First-principles data

Q: What does r2SCAN meta-GGA give for TiRhPd2 [P4/mmm]?
A: The product of resistivity and electron mean free path along the least favourable axis is 12.8 ×10⁻¹⁶ Ω m².

Task: estimate the r2SCAN meta-GGA result for Sc6PdGa3 [P21/m].
Answer: product of resistivity and electron mean free path along the least favourable axis 38.2 ×10⁻¹⁶ Ω m² and spin polarization P of the electric current -5 %

Q: What does r2SCAN meta-GGA give for HfZr2Ni3PdAs4 [Pm]?
A: The product of resistivity and electron mean free path along the least favourable axis is 168 ×10⁻¹⁶ Ω m².

Q: What does r2SCAN meta-GGA give for La6Cu5Ga [Cmmm]?
A: The product of resistivity and electron mean free path along the least favourable axis is 18.2 ×10⁻¹⁶ Ω m².

Q: What does r2SCAN meta-GGA give for La2MgIn [P4/mmm]?
A: The product of resistivity and electron mean free path along the least favourable axis is 23.0 ×10⁻¹⁶ Ω m².

Task: estimate the r2SCAN meta-GGA result for V3Mn8Al [P3m1].
Answer: product of resistivity and electron mean free path along the least favourable axis 42.8 ×10⁻¹⁶ Ω m² and spin polarization P of the electric current 48 %

Q: What does r2SCAN meta-GGA give for TiPtAl [P63/mmc]?
A: The product of resistivity and electron mean free path along the least favourable axis is 23.0 ×10⁻¹⁶ Ω m².

Task: estimate the r2SCAN meta-GGA result for Ca2Rh2As [C2/c].
Answer: product of resistivity and electron mean free path along the least favourable axis 89.8 ×10⁻¹⁶ Ω m²

Q: What does r2SCAN meta-GGA give for MgTiIrIn [P4mm]?
A: The product of resistivity and electron mean free path along the least favourable axis is 100 ×10⁻¹⁶ Ω m².

Q: What does r2SCAN meta-GGA give for YMg4Ag5 [P4/mmm]?
A: The product of resistivity and electron mean free path along the least favourable axis is 14.8 ×10⁻¹⁶ Ω m².

Task: estimate the r2SCAN meta-GGA result for platinum silicide [Cmcm].
Answer: product of resistivity and electron mean free path along the least favourable axis 23.8 ×10⁻¹⁶ Ω m²

Task: estimate the r2SCAN meta-GGA result for Ca2BiPdO6 [P21/c].
Answer: product of resistivity and electron mean free path along the least favourable axis 42.4 ×10⁻¹⁶ Ω m²